Computed values

compound & symmetry & experimental value & functional & isotropic Eliashberg T$_c$ (r2SCAN) [K] \\
\hline
cubic thorium hexaboride & No. 221 & superconducting temperature = 0.74 K (CaB6 type) & isotropic Eliashberg theory in r²SCAN & 0.1 \\